1. TiTa₃C₂ (No. 156): GGA-PBEsol (remark: doubtful: the cell is unstable against strain in DFT) elastic constant C11 442.5 GPa, elastic constant C12 162.7 GPa, elastic constant C13 110.2 GPa, elastic constant C33 461.5 GPa, elastic constant C44 -613.1 GPa
2. Cs₂HgCl₄ (No. 62): r2SCAN+rVV10 (remark: from a calculation that gave no moduli) elastic constant C11 37.8 GPa, elastic constant C12 9.4 GPa, elastic constant C13 7.7 GPa, elastic constant C33 14.9 GPa, elastic constant C44 1.9 GPa, elastic constant C66 0.0 GPa
3. AgI₃ (No. 166): optB88-vdW elastic constant C11 26.38 GPa, elastic constant C12 15.45 GPa, elastic constant C13 25.06 GPa, elastic constant C33 88.35 GPa, elastic constant C44 -2.98 GPa
4. D03 Ni₃Sn: r²SCAN (remark: doubtful: the cell is unstable against strain in DFT) elastic constant C11 174.0 GPa, elastic constant C12 189.1 GPa, elastic constant C44 108.8 GPa
5. LuN₂ (No. 225), using the NpN₂ cell parameters: GGA-PBEsol (remark: doubtful) elastic constant C11 -16.41 GPa
6. barringerite (Fe₂P): PBE0 (remark: in the listed cell's axes, as a mean over any domains of the calculated Amm2 structure) elastic constant C11 217 GPa, elastic constant C12 66.0 GPa, elastic constant C13 74.0 GPa, elastic constant C33 172 GPa, elastic constant C44 72.8 GPa, elastic constant C66 75.2 GPa
7. Ni2Pd4Cu3Sn3 (P3m1): PET-OMat-S (machine-learned potential) elastic constant C11 196.6 GPa, elastic constant C12 124.3 GPa, elastic constant C13 95.17 GPa, elastic constant C33 220.3 GPa, elastic constant C44 10.50 GPa
8. NbFe₃ (No. 221): MACE-MPA-0 (machine-learned potential) elastic constant C11 109.0 GPa, elastic constant C12 151.2 GPa, elastic constant C44 78.12 GPa